First-principles data

- ordered Sc0.75Ga0.25N [#139]: PET-OMAD-S (machine-learned potential) entropy (298.15 K) 35.20 J/(mol K)
- SrCo2H6 [P-31m]: a learned potential, harmonic, on a structure that the potential relaxed and DFT didn't edge ratio ν_high/ν_low of the lowest-lying vibrational band gap predicted by an ML potential (1 for a gapless spectrum) 1.3, zero-point vibrational energy (ZPVE) from a machine-learning interatomic potential 147.2 meV per atom, S_vib (298 K, MLIP) 116.1 J/(mol K)
- Ni9Si4Th [#140]: PET-OMat, by thermodynamic integration m.p. (universal ML force field) 1325 K, heat of fusion by a universal potential 213 kJ/mol, ΔV_fus/V from a universal MLIP 3.4 %
- ordered AlSb0.5P0.5 [#156]: PET-OMAD-S (machine-learned potential) lowest q = 0 optical phonon frequency ν_opt (minus sign if imaginary) 69.00 1/cm, mean linear thermal expansivity at 300 K 3.864 ppm/°C, linear thermal expansion coefficient perpendicular to the c axis at 300 K 11.31 ppm/°C, c-axis coefficient of thermal expansion (CTE) at 300 K -11.04 ppm/°C, Grüneisen parameter at 300 K 0.490, isobaric heat capacity at 300 K 43.96 J/(mol K)
- Al3As2P [#119]: DFT (PBEsol) lowest q = 0 optical phonon frequency ν_opt (minus sign if imaginary) 88.47 1/cm, mean linear thermal expansivity at 300 K 3.567 ppm/°C, Grüneisen parameter at 300 K 0.505, isobaric heat capacity at 300 K 129.96 J/(mol K), entropy (298.15 K) 153.24 J/(mol K)
- sphalerite-type CdSe: DFT (LDA) mean linear thermal expansivity at 300 K 3.100 ppm/°C, Grüneisen parameter at 300 K 0.372, isobaric heat capacity at 300 K 48.02 J/(mol K), entropy (298.15 K) 84.38 J/(mol K); vs lab value: CdSe (P63mc): linear thermal expansion coefficient 3.8 10⁻⁶/K (300 K); CdSe (hexagonal, point group 6mm, P63mc): heat capacity 49.4 J/(mol K) (single crystal, 298 K); CdSe (wurtzite (α), P63mc): standard entropy 86.5 J/(mol K) (298.15 K)
- GaSi2P [R3m]: a learned potential, harmonic, at constant volume, on a structure that the potential relaxed and DFT didn't harmonic heat capacity at 298 K by a learned potential 82.0 J/(mol K)
- Nb2O6Pu [#26]: PET-OMat, harmonic, on a structure that the potential relaxed and DFT didn't edge ratio ν_high/ν_low of the lowest-lying vibrational band gap predicted by an ML potential (1 for a gapless spectrum) 1.05, zero-point vibrational energy (ZPVE) from a machine-learning interatomic potential 55.9 meV per atom, S_vib (298 K, MLIP) 208.8 J/(mol K)
- MgCrSiO4 [Imma], element: Si: PBEsol, harmonic ω_upper/ω_lower for the first phonon band gap (PBEsol, 1 if none) 1.23, ZPE (PBEsol) 79.3 meV per atom, phonon entropy at 298 K calculated with the PBEsol functional 107.8 J/(mol K), PBEsol harmonic phonon heat capacity CV at 298 K 122.5 J/(mol K), phonon band centre of the Si sublattice (DFT-PBEsol) 539 1/cm, single-axis r.m.s. vibration amplitude of silicon at 298 K calculated with the PBEsol functional 0.062 Å
- galena (PbS), started as rocksalt: PET-OMAD-S (machine-learned potential) mean linear thermal expansivity at 300 K 21.94 ppm/°C, Grüneisen parameter at 300 K 2.242, isobaric heat capacity at 300 K 50.58 J/(mol K), entropy (298.15 K) 92.02 J/(mol K); vs lab value: linear thermal expansion coefficient 20 10⁻⁶/K (298 K), Grüneisen parameter 2 (NaCl type), heat capacity 49.6 J/(mol K) (galena, 273 K), standard entropy 91 J/(mol K) (298 K)
- rock-salt SnTe [#225], at 1.5 GPa: PET-OMAD-S (machine-learned potential) mean linear thermal expansivity at 300 K 15.23 ppm/°C, Grüneisen parameter at 300 K 1.682, isobaric heat capacity at 300 K 50.24 J/(mol K), entropy (298.15 K) 97.22 J/(mol K); vs lab value: SnTe (Fm-3m) at ambient pressure: standard entropy 100 J/(mol K) (298.15 K); SnTe (NaCl type, Fm-3m) at ambient pressure: heat capacity 12 cal/(mol K) (300 K); SnTe (cubic, Fm-3m) at ambient pressure: linear thermal expansion coefficient 21 10⁻⁶/K (270 K)
- AsMgNi [#216]: DFT (PBEsol) lowest q = 0 optical phonon frequency ν_opt (minus sign if imaginary) 175.0 1/cm, mean linear thermal expansivity at 300 K 15.43 ppm/°C, Grüneisen parameter at 300 K 1.910, isobaric heat capacity at 300 K 72.03 J/(mol K), entropy (298.15 K) 91.65 J/(mol K)